First-principles data

Task: estimate the DFT-r2SCAN result for barium palladium gallium germanide (Ba2PdGa4Ge3) (space group P-4m2, no. 115).
Answer: barium electric field gradient (V_zz) -3.99 ×10²¹ V/m², asymmetry parameter η of the Ba EFG tensor 0.36, unsigned quadrupole coupling constant (QCC) of Ba 22.8 MHz, highest NQR transition frequency for Ba 11.6 MHz, palladium electric field gradient (V_zz) -3.70 ×10²¹ V/m² and asymmetry parameter η of the Pd EFG tensor 0.00

Task: estimate the DFT-r2SCAN result for calcium gold antimonide (Ca3Au8Sb) (space group R3m, no. 160).
Answer: antimony electric field gradient (V_zz) 1.59 ×10²¹ V/m², asymmetry parameter η of the Sb EFG tensor 0.00, unsigned quadrupole coupling constant (QCC) of Sb 20.9 MHz and highest NQR transition frequency for Sb 6.27 MHz

Task: estimate the DFT-r2SCAN result for CeMg2Ni9 intermetallic (space group R-3m, no. 166).
Answer: magnesium electric field gradient (V_zz) 0.07 ×10²¹ V/m², asymmetry parameter η of the Mg EFG tensor 0.00, unsigned quadrupole coupling constant (QCC) of Mg 0.353 MHz and highest NQR transition frequency for Mg 0.106 MHz

Task: estimate the r²SCAN+U+rVV10 result for cesium thallium manganese bromide (CsTlMnBr4) (space group P2_1/m, no. 11).
Answer: manganese electric field gradient (V_zz) -0.95 ×10²¹ V/m², asymmetry parameter η of the Mn EFG tensor 0.73, unsigned quadrupole coupling constant (QCC) of Mn 7.55 MHz and highest NQR transition frequency for Mn 2.09 MHz

Task: estimate the DFT-r2SCAN result for ScZrRhAu intermetallic (space group P4mm, no. 99).
Answer: scandium electric field gradient (V_zz) 0.04 ×10²¹ V/m², zirconium electric field gradient (V_zz) -1.40 ×10²¹ V/m², asymmetry parameter η of the Zr EFG tensor 0.00, unsigned quadrupole coupling constant (QCC) of Zr 5.94 MHz and highest NQR transition frequency for Zr 1.78 MHz

Task: estimate the r²SCAN+U result for Co(VO)2(PO4)2·4H2O (space group P-1).
Answer: cobalt electric field gradient (V_zz) -14.5 ×10²¹ V/m², asymmetry parameter η of the Co EFG tensor 0.21, unsigned quadrupole coupling constant (QCC) of Co 147 MHz, highest NQR transition frequency for Co 31.4 MHz, vanadium electric field gradient (V_zz) 10.7 ×10²¹ V/m² and asymmetry parameter η of the V EFG tensor 0.00

Q: What does r²SCAN+rVV10 give for potassium silver lanthanum chloride (K2AgLaCl6) (space group P2_1/c, no. 14)?
A: The lanthanum electric field gradient (V_zz) is -1.46 ×10²¹ V/m², the asymmetry parameter η of the La EFG tensor is 0.70, the unsigned quadrupole coupling constant (QCC) of La is 7.25 MHz and the highest NQR transition frequency for La is 1.47 MHz.

Task: estimate the r²SCAN+rVV10 result for HfBi4 intermetallic (space group P4/mcc, no. 124).
Answer: hafnium electric field gradient (V_zz) -17.4 ×10²¹ V/m², asymmetry parameter η of the Hf EFG tensor 0.00, unsigned quadrupole coupling constant (QCC) of Hf 1422 MHz, highest NQR transition frequency for Hf 305 MHz, bismuth electric field gradient (V_zz) -76.5 ×10²¹ V/m² and asymmetry parameter η of the Bi EFG tensor 0.47

Q: What does DFT-r2SCAN give for La2ScPt3Ga4 (space group P-4m2)?
A: The lanthanum electric field gradient (V_zz) is 10.6 ×10²¹ V/m², the asymmetry parameter η of the La EFG tensor is 0.60, the unsigned quadrupole coupling constant (QCC) of La is 52.7 MHz, the highest NQR transition frequency for La is 10.9 MHz, the scandium electric field gradient (V_zz) is 0.88 ×10²¹ V/m² and the asymmetry parameter η of the Sc EFG tensor is 0.00.

Q: What does r²SCAN+U+rVV10 give for RbTl2MoBr8 (space group P2/m)?
A: The molybdenum electric field gradient (V_zz) is 1.08 ×10²¹ V/m², the asymmetry parameter η of the Mo EFG tensor is 0.74, the unsigned quadrupole coupling constant (QCC) of Mo is 0.575 MHz and the highest NQR transition frequency for Mo is 0.159 MHz.

Task: estimate the DFT-r2SCAN result for titanium indium hydride (Ti3InH) (space group Pm-3m, no. 221).
Answer: titanium electric field gradient (V_zz) -2.79 ×10²¹ V/m², asymmetry parameter η of the Ti EFG tensor 0.24, unsigned quadrupole coupling constant (QCC) of Ti 16.7 MHz, highest NQR transition frequency for Ti 3.55 MHz, indium electric field gradient (V_zz) 0.14 ×10²¹ V/m² and asymmetry parameter η of the In EFG tensor 0.00

Q: What does DFT-r2SCAN give for magnesium iridium palladium germanide (Mg4IrPdGe2) (space group P-6m2, no. 187)?
A: The palladium electric field gradient (V_zz) is 4.79 ×10²¹ V/m², the asymmetry parameter η of the Pd EFG tensor is 0.00, the unsigned quadrupole coupling constant (QCC) of Pd is 76.4 MHz and the highest NQR transition frequency for Pd is 22.9 MHz.

Task: estimate the DFT-r2SCAN result for FeCo7 intermetallic (space group Immm, no. 71).
Answer: iron electric field gradient (V_zz) -1.06 ×10²¹ V/m² and asymmetry parameter η of the Fe EFG tensor 0.91

Task: estimate the DFT-r2SCAN result for Pd2Ag2Zn (space group I4/mmm).
Answer: palladium electric field gradient (V_zz) 2.36 ×10²¹ V/m², asymmetry parameter η of the Pd EFG tensor 0.00, unsigned quadrupole coupling constant (QCC) of Pd 37.6 MHz, highest NQR transition frequency for Pd 11.3 MHz, silver electric field gradient (V_zz) -0.36 ×10²¹ V/m² and asymmetry parameter η of the Ag EFG tensor 0.00

Q: What does DFT-r2SCAN give for Ti2VAu intermetallic (space group Ama2, no. 40)?
A: The vanadium electric field gradient (V_zz) is 3.96 ×10²¹ V/m², the asymmetry parameter η of the V EFG tensor is 0.08, the unsigned quadrupole coupling constant (QCC) of V is 4.98 MHz and the highest NQR transition frequency for V is 1.07 MHz.

Task: estimate the r²SCAN+U result for MnFe5P6O24 (space group P1, no. 1).
Answer: manganese electric field gradient (V_zz) -8.91 ×10²¹ V/m², asymmetry parameter η of the Mn EFG tensor 0.27, unsigned quadrupole coupling constant (QCC) of Mn 71.1 MHz and highest NQR transition frequency for Mn 21.0 MHz

Task: estimate the DFT-r2SCAN result for silver zinc fluoride (Ag6ZnF8) (space group R-3, no. 148).
Answer: silver electric field gradient (V_zz) -5.77 ×10²¹ V/m², asymmetry parameter η of the Ag EFG tensor 0.96, zinc electric field gradient (V_zz) -0.22 ×10²¹ V/m², asymmetry parameter η of the Zn EFG tensor 0.00, unsigned quadrupole coupling constant (QCC) of Zn 0.663 MHz and highest NQR transition frequency for Zn 0.199 MHz

Task: estimate the DFT-r2SCAN result for Pt3CuAs8 (space group R-3).
Answer: copper electric field gradient (V_zz) -1.12 ×10²¹ V/m², asymmetry parameter η of the Cu EFG tensor 0.00, unsigned quadrupole coupling constant (QCC) of Cu 5.94 MHz and highest NQR transition frequency for Cu 2.97 MHz

Q: What does r²SCAN+rVV10 give for Tl3GaBr6 (space group Cmc21)?
A: The gallium electric field gradient (V_zz) is 1.97 ×10²¹ V/m², the asymmetry parameter η of the Ga EFG tensor is 0.53, the unsigned quadrupole coupling constant (QCC) of Ga is 8.13 MHz and the highest NQR transition frequency for Ga is 4.25 MHz.

Q: What does DFT-r2SCAN give for titanium platinum phosphide (TiPtP) (space group P-62m, no. 189)?
A: The titanium electric field gradient (V_zz) is -3.59 ×10²¹ V/m², the asymmetry parameter η of the Ti EFG tensor is 0.11, the unsigned quadrupole coupling constant (QCC) of Ti is 21.4 MHz and the highest NQR transition frequency for Ti is 4.59 MHz.

Task: estimate the DFT-r2SCAN result for Y3SbO7 (space group Cmcm).
Answer: antimony electric field gradient (V_zz) 13.4 ×10²¹ V/m², asymmetry parameter η of the Sb EFG tensor 0.32, unsigned quadrupole coupling constant (QCC) of Sb 176 MHz and highest NQR transition frequency for Sb 51.7 MHz

Q: What does r²SCAN+rVV10 give for calcium lanthanum bismuth nitride (Ca2LaBiN) (space group P4/mmm, no. 123)?
A: The calcium electric field gradient (V_zz) is -7.73 ×10²¹ V/m², the asymmetry parameter η of the Ca EFG tensor is 0.05, the unsigned quadrupole coupling constant (QCC) of Ca is 7.63 MHz, the highest NQR transition frequency for Ca is 1.63 MHz, the lanthanum electric field gradient (V_zz) is -32.2 ×10²¹ V/m² and the asymmetry parameter η of the La EFG tensor is 0.00.

Task: estimate the DFT-r2SCAN result for lithium thallium lanthanum oxide (Li2TlLaO4) (space group I-42m, no. 121).
Answer: lithium electric field gradient (V_zz) 0.38 ×10²¹ V/m², asymmetry parameter η of the Li EFG tensor 0.00, unsigned quadrupole coupling constant (QCC) of Li 0.364 MHz, highest NQR transition frequency for Li 0.182 MHz, thallium electric field gradient (V_zz) 6.43 ×10²¹ V/m² and asymmetry parameter η of the Tl EFG tensor 0.00

Q: What does r²SCAN+rVV10 give for C13H12BrN3O4 (space group Cc, no. 9)?
A: The bromine electric field gradient (V_zz) is 74.6 ×10²¹ V/m², the asymmetry parameter η of the Br EFG tensor is 0.07, the unsigned quadrupole coupling constant (QCC) of Br is 557 MHz and the highest NQR transition frequency for Br is 279 MHz.